DFT results

At the r2SCAN level, AgUVO6 in P2_1/c shows an elastic constant (C44) of 41.4 GPa, an elastic constant (C55) of 17.4 GPa, an elastic constant (C66) of 13.1 GPa, an elastic constant (C15) of -22.3 GPa, an elastic constant (C25) of -16.8 GPa and an elastic constant (C35) of -24.8 GPa.